Calculations on MnP₄O₁₁ [P2₁/c] with r²SCAN+U yield a volume of the conventional unit cell of 897.3 Å³ and a number of formula units Z of 4. With r²SCAN+rVV10, we obtain for Ba₂RuC₁₈H₁₈Cl₆ [P1̄] a volume of the unit cell (Z = 1) of 521.5 Å³.